Computed values

[MS2] PtPdGe (P-62m): unit-cell volume (9 atoms) = 135.2 Å³, volume per atom = 15.02 Å³
[EAM (force field)] tetragonal CuZr₂ (remark: doubtful: it relaxed to a cell whose proportions differ from the given one's by over 8%): unit-cell volume (6 atoms) = 110.5 Å³
[DFT (r2SCAN)] RuIrCuAg (P4mm, no. 99): unit-cell volume (Z = 1) = 56.67 Å³
[DFT (r2SCAN)] VW₂C₃ (P6₃/mmc, no. 194): unit-cell volume = 118.8 Å³, number of atoms in the cell = 12, volume per atom = 9.900 Å³
[DFT (r2SCAN)] SrHgAs₂O₇ (P-1, no. 2): unit-cell volume (Z = 2) = 310.0 Å³
[DFT-PBE] Mg₂Cu₃Zn (R-3m, no. 166): unit-cell volume (hexagonal axes, Z = 3) = 269.5 Å³, volume per atom = 14.97 Å³
[MACE-MPA-0 (machine-learned potential)] scandium aluminate (R32, no. 155): unit-cell volume (hexagonal axes) = 618.3 Å³, number of atoms in the cell = 60
[DFT-PBE] TaWSe8 (P422): unit-cell volume = 230.5 Å³, number of atoms in the cell = 10
[DFT (r2SCAN)] Fe₂Pd₃ (Cmcm, no. 63): unit-cell volume (Z = 4) = 283.4 Å³
[BLYP] orthoferrite ytterbium ferrite: unit-cell volume = 231.0 Å³, number of formula units Z = 4
[DFT-PBEsol] InGaBAlAs₄ (Pm, no. 6): unit-cell volume (8 atoms) = 172.1 Å³, volume per atom = 21.51 Å³
[DFT-PBEsol] CuPS₂ (R3m, no. 160): unit-cell volume (hexagonal axes, 12 atoms) = 217.1 Å³, volume per atom = 18.09 Å³
[SCAN+rVV10] disodium tellurate (I-42m, no. 121): unit-cell volume = 252.9 Å³, number of formula units Z = 2, volume per atom = 18.07 Å³
[r²SCAN+rVV10] SnGe₃O₈ (P2/m, no. 10): unit-cell volume = 118.9 Å³, number of formula units Z = 1
[DFT (r2SCAN)] Nb₄SnB₂As (P-6m2, no. 187): unit-cell volume (Z = 1) = 125.5 Å³
[rMS-RPBEl] TiPt₂Al (P4/mmm, no. 123): unit-cell volume = 58.92 Å³, number of atoms in the cell = 4
[r²SCAN+U] Mn₂NbV₃(PO₄)₆ (P1, no. 1): unit-cell volume = 451.8 Å³, number of formula units Z = 1
[DFT (r2SCAN)] Zr₅CdIn₃ (P6₃/mcm, no. 193): unit-cell volume = 399.4 Å³, number of formula units Z = 2, volume per atom = 22.19 Å³
[PET-OMat-S (machine-learned potential)] A15 V₃Pt: unit-cell volume = 111.4 Å³, number of formula units Z = 2
[SevenNet-l3i5 (machine-learned potential)] AuInSe₂ (P3m1, no. 156): unit-cell volume (4 atoms) = 118.1 Å³
[r²SCAN+rVV10] CsTaWN₄ (P6₃, no. 173): unit-cell volume (14 atoms) = 293.4 Å³, volume per atom = 20.96 Å³
[MACE-MPA-0 (machine-learned potential)] Al5As3Sb2 (R3m): unit-cell volume (hexagonal axes, 30 atoms) = 770.3 Å³, volume per atom = 25.68 Å³
[DFT (r2SCAN)] NiCu6Sn (Pmma): unit-cell volume = 1046 Å³, number of formula units Z = 10
[SevenNet-l3i5+D3(BJ) (machine-learned potential)] ordered BaSe₀.₅Te₀.₅ (Pmmn, no. 59): unit-cell volume = 311.7 Å³, number of atoms in the cell = 8, volume per atom = 38.96 Å³